DFT results

GaInS2 (space group R-3m) was studied in PBEsol, where its shear modulus (Hill average) equals 19.93 GPa, its Young's modulus (Hill average) equals 53.80 GPa, its elastic constant C11 equals 98.62 GPa, its elastic constant C12 equals 43.61 GPa, its elastic constant C13 equals 42.71 GPa and its elastic constant C33 equals 84.72 GPa.